[optB88-vdW] La2InScO6 (R3): unit-cell volume (hexagonal axes, Z = 3) = 423.4 Å³
[r2SCAN+rVV10] orthorhombic CaLiAs (Pnma): unit-cell volume = 242.8 Å³, number of atoms in the cell = 12
[HSE06+D3] trigonal TiHf2SSe5 (P3m1): unit-cell volume (Z = 1) = 216.4 Å³, volume per atom = 24.05 Å³
[HISS] tetragonal TiGeTe (P4/nmm): unit-cell volume = 113.0 Å³, number of formula units Z = 2
[DFT-r2SCAN] GdSn22TaO48 (Cmm2): unit-cell volume = 1760 Å³, number of atoms in the cell = 144
[r2SCAN+rVV10] orthorhombic FeCoRb2Se4 (Fddd): unit-cell volume (Z = 8) = 1814 Å³
[DFT (LDA)] monoclinic Sc4AsS4 (C2/m): unit-cell volume (Z = 2) = 343.3 Å³, volume per atom = 19.07 Å³
[DFT-r2SCAN] monoclinic SnCo2La4 (Cc): unit-cell volume = 760.2 Å³, number of formula units Z = 4, volume per atom = 27.15 Å³
[DFT-r2SCAN] NaFe(SO4)F (C2/c): unit-cell volume = 379.2 Å³, number of formula units Z = 4, volume per atom = 11.85 Å³
[DFT-r2SCAN] trigonal In3Pd2 (P-3m1): unit-cell volume = 100.3 Å³, number of atoms in the cell = 5, volume per atom = 20.06 Å³
[r2SCAN+rVV10] rhombohedral HfTl4Te4 (R-3): unit-cell volume (hexagonal axes) = 2640 Å³, number of atoms in the cell = 81
[LAK] tetragonal AlNaGe (P4/nmm): unit-cell volume = 127.0 Å³, number of formula units Z = 2, volume per atom = 21.16 Å³
[DFT-HSE06] tetragonal In2CaSe4 (P-42m): unit-cell volume (7 atoms) = 229.2 Å³
[LAK] HfNb2Ru3 (P4/mmm): unit-cell volume = 101.5 Å³, number of formula units Z = 1
[DFT-r2SCAN] monoclinic BiSn2InCs4 (C2/c): unit-cell volume = 3061 Å³, number of atoms in the cell = 64
[optB88-vdW] trigonal Ga2InSbAs2 (P3m1): unit-cell volume = 165.9 Å³, number of atoms in the cell = 6, volume per atom = 27.65 Å³